Calculated properties

formula & functional & nearest neighbours (Cu–Cu) [Å] & nearest neighbours (Ba–Cu) [Å] \\
\hline
NaZn13-type BaCu$_{13}$ & r²SCAN & 2.47 & 3.40 \\